Simulation summary

Within r2SCAN+rVV10, amorphous Hf75Si13Ge12 oxide (remark: a learned potential made the glass) is found to have a density d of 7.77 g/cm³. Within r2SCAN+U, Ba3NiO4 (R-3) is found to have a ρ_calc of 5.99 g/cm³ and a formation energy with respect to competing phases of 30 meV per atom. trigonal Bi3Ca9N2 (P-3m1) was studied in r2SCAN, where its ρ_calc equals 4.64 g/cm³, its formation energy with respect to competing phases equals 35 meV per atom, its cohesive energy equals 3.55 eV per atom and its density of states at the Fermi level equals 0.24 per eV per atom. Within r2SCAN, rhombohedral Cd2Pd15La2 (R-3m) is found to have a ρ_calc of 10.44 g/cm³, a formation energy with respect to competing phases of 51 meV per atom, a cohesive energy of 4.21 eV per atom and a density of states at the Fermi level of 0.76 per eV per atom. GeHfO4 (C2221) was studied in HSE06, where its ρ_calc equals 3.468 g/cm³, its average nearest-neighbor distance equals 1.764 Å, its unit-cell edge length a equals 8.451 Å, its lattice parameter b equals 8.451 Å, its cell length c equals 8.450 Å and its average of the 4 shortest interatomic distances from the Hf site equals 1.928 Å. cubic NaO (disodium peroxide) (Pm-3m) was studied in r2SCAN, where its ρ_calc equals 2.88 g/cm³, its formation energy with respect to competing phases equals 377 meV per atom, its cohesive energy equals 2.78 eV per atom and its density of states at the Fermi level equals 0.37 per eV per atom. In the lab, NaO (hexagonal, P-62m) shows a density of 2.6 g/cm³. orthorhombic Mg2Sn2S3Se (Pmm2) was studied in HSE06, where its ρ_calc equals 3.309 g/cm³, its average nearest-neighbor distance equals 2.575 Å, its unit-cell edge length a equals 4.191 Å, its lattice parameter b equals 4.343 Å, its cell length c equals 12.72 Å and its average of the 4 shortest interatomic distances from the Sn site equals 2.822 Å. Within r2SCAN, RhCu6 (Fmmm) is found to have a ρ_calc of 9.569 g/cm³, an average nearest-neighbor distance of 2.463 Å, a unit-cell edge length a of 2.689 Å, a lattice parameter b of 4.262 Å, a cell length c of 29.33 Å and an average of the 14 shortest interatomic distances from the Rh site of 2.714 Å. FePt6Zn (P4/mmm) was studied in r2SCAN, where its ρ_calc equals 18.23 g/cm³, its formation energy with respect to competing phases equals -12 meV per atom, its cohesive energy equals 5.37 eV per atom and its density of states at the Fermi level equals 0.77 per eV per atom. Within r2SCAN, tetragonal Pt9NiHf2 (P4/mmm) is found to have a ρ_calc of 19.3 g/cm³. glassy 73SnO2-20ZnO-7WO3 (mol%) was studied in r2SCAN+rVV10 (remark: a learned potential made the glass), where its volumetric mass density equals 6.486 g/cm³, its modulus of elasticity equals 114.662 GPa, its mean cation coordination number equals 5.557, its bond length (mean) equals 2.044 Å and its formation energy relative to the pure elements equals -1.766 eV per atom. Within r2SCAN+U, monoclinic TcFeLaNaO6 (P21/m) is found to have a ρ_calc of 5.80 g/cm³, a formation energy with respect to competing phases of 44 meV per atom and a density of states at the Fermi level of 0.15 per eV per atom.